RhZr4Ge in I422 was studied in r2SCAN meta-GGA, where its elastic constant (C11) equals 195 GPa, its elastic constant (C12) equals 101 GPa, its elastic constant (C13) equals 106 GPa, its elastic constant (C33) equals 161 GPa, its elastic constant (C44) equals 45.5 GPa and its elastic constant (C66) equals 19.2 GPa. Within r2SCAN+rVV10, Sn5InTe6 in C2/m is found to have a states at the Fermi level per eV per atom of its element (In 5s) of 0.72, a states at the Fermi level per eV per atom of its element (In 5p) of 0.070, a states at the Fermi level per eV per atom of its element (Sn 5s) of 0.075, a states at the Fermi level per eV per atom of its element (Sn 5p) of 0.18, a states at the Fermi level per eV per atom of its element (Te 5s) of 0.019 and a states at the Fermi level per eV per atom of its element (Te 5p) of 0.26. ordered Ge0.25Sn0.75O in Amm2 was studied in r2SCAN+rVV10, where its density equals 6.251 g/cm³, its mean distance to the nearest neighbour equals 2.118 Å, its lattice constant a equals 3.848 Å, its lattice constant c equals 9.401 Å and its mean distance from the Ge site to its 4 nearest neighbours equals 2.066 Å. A disordered solid solution of Pd4S0.25Se0.75 in P-421c was studied in r2SCAN meta-GGA, where its volume equals 15.6 Å³ per atom. Within r2SCAN meta-GGA, ZnHgPb2S4 in P3m1 (lattice parameters set to Cd2HgZnS4 values) is found to have a lowest optical phonon at the zone centre (negative if imaginary) of -50.93 cm⁻¹. Within r2SCAN+rVV10 with HSE06 band edges, the BeAl2O4(100) (olivine structure)/TiN(001) interface is found to have an electron barrier of 4.52 eV. Sn3SrSe4 in Pm was studied in r2SCAN+rVV10, where its volume equals 27.7 Å³ per atom. Within GGA-PBEsol, Mg2Hg3Zn2Te7 in R3m (-2.25% biaxial strain in the (10-10) plane) is found to have an energy relative to the unstrained cell of 6.946 meV/atom and a mean in-plane stress, positive in tension of -1.520 GPa. NpRb2F6 in P-31m was studied in r2SCAN+U, where its energy above hull equals 54 meV/atom and its density equals 4.39 g/cm³. Within HSE06 hybrid DFT, In2AgPSe2 in I-4m2 is found to have a calculated band gap of 0.85 eV. La2Se2S in Cmc21 was studied in r2SCAN meta-GGA (remark: signs depend on the cell's orientation), where its second-harmonic coefficient (d33) equals 22.2 pm/V, its second-harmonic coefficient (d31) equals -15.6 pm/V and its second-harmonic coefficient (d32) equals 8.79 pm/V. Within r2SCAN with spin–orbit coupling, holes in the valence band of CuMgAs in P4/nmm (remark: The undoped crystal's own electrons and holes change the coefficient by 10 μV/K or more up to 10¹⁹ per cm³ at 300 K, up to 10²⁰ at 600 K and up to 10²⁰ at 900 K, and the second set's often at heavier doping and lower temperature too. Those values hang on the gap, and on giving electrons and holes the same relaxation time. r2SCAN usually makes a gap too narrow. HSE06 gives these bands a gap of 0.16 eV) is found to have a Seebeck coefficient at 300 K (doping 1e+18 per cm³) of 139 μV/K, a Seebeck coefficient at 300 K (doping 1e+19 per cm³) of 231 μV/K, a Seebeck coefficient at 300 K (doping 1e+20 per cm³) of 105 μV/K and a Seebeck coefficient at 300 K (doping 1e+21 per cm³) of 23 μV/K.